orthorhombic W2Mo2Al3Pt in No. 35 | PET-OMat-S (machine-learned potential) | volume of the conventional unit cell (Z = 2): 247.3 Å³
tetragonal Be2MgCdSe4 in No. 82 | PBEsol | volume of the conventional unit cell: 341.2 Å³ | number of formula units Z: 2
orthorhombic K2Ni3Te4 in No. 69 | r²SCAN+rVV10 | volume of the conventional unit cell (36 atoms): 968.8 Å³
KIn3Cr2O8(OH)6 in R-3m | r²SCAN | volume of the conventional unit cell (hexagonal axes): 936.8 Å³ | number of atoms in the cell: 78